r2SCAN run on SrYPt2 (space group Pmn21) finished: elastic stiffness constant C11 = 114 GPa, elastic stiffness constant C12 = 64.5 GPa, elastic stiffness constant C13 = 72.1 GPa, elastic stiffness constant C22 = 106 GPa, elastic stiffness constant C23 = 49.5 GPa, elastic stiffness constant C33 = 125 GPa
r2SCAN run on YMnAl2 (space group Cmcm, No. 63) finished: elastic stiffness constant C11 = 145 GPa, elastic stiffness constant C12 = 31.2 GPa, elastic stiffness constant C13 = 73.9 GPa, elastic stiffness constant C22 = 150 GPa, elastic stiffness constant C23 = 33.4 GPa, elastic stiffness constant C33 = 141 GPa
r2SCAN run on ScMo3 (space group Immm, No. 71) finished: elastic stiffness constant C11 = 295 GPa, elastic stiffness constant C12 = 119 GPa, elastic stiffness constant C13 = 158 GPa, elastic stiffness constant C22 = 271 GPa, elastic stiffness constant C23 = 136 GPa, elastic stiffness constant C33 = 270 GPa
r²SCAN+rVV10 run on C16H24N6O8 (space group P-1, No. 2) finished: elastic stiffness constant C45 = 12.1 GPa, elastic stiffness constant C46 = 8.2 GPa, elastic stiffness constant C56 = 7.6 GPa
r2SCAN run on Y2Al3Si2 (space group C2/m, No. 12) finished: elastic stiffness constant C44 = 91.0 GPa, elastic stiffness constant C55 = 69.6 GPa, elastic stiffness constant C66 = 70.2 GPa, elastic stiffness constant C15 = 3.9 GPa, elastic stiffness constant C25 = 3.6 GPa, elastic stiffness constant C35 = 4.2 GPa
r2SCAN run on CoRh8 (space group I4/mmm, No. 139) finished: elastic stiffness constant C11 = 484 GPa, elastic stiffness constant C12 = 119 GPa, elastic stiffness constant C13 = 197 GPa, elastic stiffness constant C33 = 407 GPa, elastic stiffness constant C44 = 182 GPa, elastic stiffness constant C66 = 105 GPa
r²SCAN+U run on V3Mo(PO4)6 (space group P1, No. 1) finished: elastic stiffness constant C44 = 52.0 GPa, elastic stiffness constant C55 = 46.1 GPa, elastic stiffness constant C66 = 61.4 GPa, elastic stiffness constant C14 = 9.4 GPa, elastic stiffness constant C15 = -7.1 GPa, elastic stiffness constant C16 = 1.0 GPa
r2SCAN run on Ag2In4Ga (space group C2/m, No. 12) finished: elastic stiffness constant C44 = 16.6 GPa, elastic stiffness constant C55 = 14.5 GPa, elastic stiffness constant C66 = 9.4 GPa, elastic stiffness constant C15 = 1.5 GPa, elastic stiffness constant C25 = -7.0 GPa, elastic stiffness constant C35 = -5.4 GPa
r2SCAN run on AuSc3O6 (space group P-1, No. 2) finished: elastic stiffness constant C11 = 284 GPa, elastic stiffness constant C12 = 110 GPa, elastic stiffness constant C13 = 133 GPa, elastic stiffness constant C22 = 410 GPa, elastic stiffness constant C23 = 129 GPa, elastic stiffness constant C33 = 244 GPa
r2SCAN run on VCrGaN (space group P-3m1, No. 164) finished: elastic stiffness constant C11 = 269 GPa, elastic stiffness constant C12 = 61.9 GPa, elastic stiffness constant C13 = 96.3 GPa, elastic stiffness constant C33 = 303 GPa, elastic stiffness constant C44 = 118 GPa, elastic stiffness constant C14 = -5.4 GPa
r2SCAN run on La2ZnIn3 (space group Cm, No. 8) finished: elastic stiffness constant C44 = 45.7 GPa, elastic stiffness constant C55 = 25.9 GPa, elastic stiffness constant C66 = 46.2 GPa, elastic stiffness constant C15 = 3.2 GPa, elastic stiffness constant C25 = 3.1 GPa, elastic stiffness constant C35 = 5.8 GPa
r2SCAN run on La4CuAl3 (space group P4/mmm, No. 123) finished: elastic stiffness constant C11 = 72.8 GPa, elastic stiffness constant C12 = 31.9 GPa, elastic stiffness constant C13 = 45.1 GPa, elastic stiffness constant C33 = 71.0 GPa, elastic stiffness constant C44 = 36.8 GPa, elastic stiffness constant C66 = 46.3 GPa
r2SCAN run on Ti4N3 (space group I4/mmm, No. 139) finished: elastic stiffness constant C11 = 368 GPa, elastic stiffness constant C12 = 243 GPa, elastic stiffness constant C13 = 140 GPa, elastic stiffness constant C33 = 440 GPa, elastic stiffness constant C44 = 147 GPa, elastic stiffness constant C66 = 90.9 GPa
r²SCAN+U run on CaMo(BO3)2 (space group C2/c) finished: elastic stiffness constant C46 = 14.8 GPa
r2SCAN run on Sc3IrZn2 (space group Cmmm, No. 65) finished: elastic stiffness constant C44 = 79.2 GPa, elastic stiffness constant C55 = 79.5 GPa, elastic stiffness constant C66 = 33.2 GPa
r²SCAN+rVV10 run on Ga2Te5 (space group I4/m, No. 87) finished: elastic stiffness constant C11 = 50.1 GPa, elastic stiffness constant C12 = 1.5 GPa, elastic stiffness constant C13 = 11.0 GPa, elastic stiffness constant C33 = 71.2 GPa, elastic stiffness constant C44 = 19.1 GPa, elastic stiffness constant C66 = 19.9 GPa
r²SCAN+rVV10 run on Ta2NbSe6 (space group C2/m) finished: elastic stiffness constant C11 = 51.8 GPa, elastic stiffness constant C12 = 16.7 GPa, elastic stiffness constant C13 = 43.9 GPa, elastic stiffness constant C22 = 136 GPa, elastic stiffness constant C23 = 21.0 GPa, elastic stiffness constant C33 = 71.7 GPa
r2SCAN run on Ca2Pd3PtGa4 (space group P-4m2, No. 115) finished: elastic stiffness constant C11 = 110 GPa, elastic stiffness constant C12 = 80.9 GPa, elastic stiffness constant C13 = 97.4 GPa, elastic stiffness constant C33 = 135 GPa, elastic stiffness constant C44 = 34.3 GPa, elastic stiffness constant C66 = 30.2 GPa
r2SCAN run on CaSnN2 (space group Pna21, No. 33) finished: elastic stiffness constant C11 = 138 GPa, elastic stiffness constant C12 = 116 GPa, elastic stiffness constant C13 = 64.5 GPa, elastic stiffness constant C22 = 175 GPa, elastic stiffness constant C23 = 98.7 GPa, elastic stiffness constant C33 = 119 GPa
r2SCAN run on Hf2ZnN (space group P63/mmc, No. 194) finished: elastic stiffness constant C11 = 301 GPa, elastic stiffness constant C12 = 78.2 GPa, elastic stiffness constant C13 = 94.7 GPa, elastic stiffness constant C33 = 249 GPa, elastic stiffness constant C44 = 85.8 GPa
r2SCAN run on Hf3Rh4In (space group R-3m, No. 166) (remark: elastically unstable) finished: elastic stiffness constant C11 = 266 GPa, elastic stiffness constant C12 = 164 GPa, elastic stiffness constant C13 = 134 GPa, elastic stiffness constant C33 = 236 GPa, elastic stiffness constant C44 = 4.3 GPa, elastic stiffness constant C14 = -27.4 GPa
r²SCAN+rVV10 run on CsAlTe3 (space group P21/c) finished: elastic stiffness constant C44 = 8.0 GPa, elastic stiffness constant C55 = 3.9 GPa, elastic stiffness constant C66 = 9.5 GPa, elastic stiffness constant C15 = 2.9 GPa, elastic stiffness constant C25 = 0.3 GPa, elastic stiffness constant C35 = -2.3 GPa
r²SCAN+U run on MnAlO3 (space group P-1, No. 2) finished: elastic stiffness constant C24 = 26.0 GPa, elastic stiffness constant C25 = 14.7 GPa, elastic stiffness constant C26 = 10.0 GPa, elastic stiffness constant C34 = 38.5 GPa, elastic stiffness constant C35 = -29.1 GPa, elastic stiffness constant C36 = 12.2 GPa
r2SCAN run on BaIn3Sn2 (space group C2/m, No. 12) finished: elastic stiffness constant C11 = 63.8 GPa, elastic stiffness constant C12 = 20.1 GPa, elastic stiffness constant C13 = 16.9 GPa, elastic stiffness constant C22 = 63.1 GPa, elastic stiffness constant C23 = 34.2 GPa, elastic stiffness constant C33 = 60.5 GPa